{"compound": "CdZn4O5", "space_group": "Cmc21", "method": "DFT-r2SCAN", "minimum principal converse piezoelectric coefficient d with the field along the polar axis [pC/N]": -8.2, "maximum thickness-shear electromechanical coupling coefficient k² [%]": 19.0, "maximum effective transverse piezoelectric coefficient e31,f [C/m2]": 1.55, "maximum energy harvesting figure of merit e31,f²/ε [GPa]": 22.8}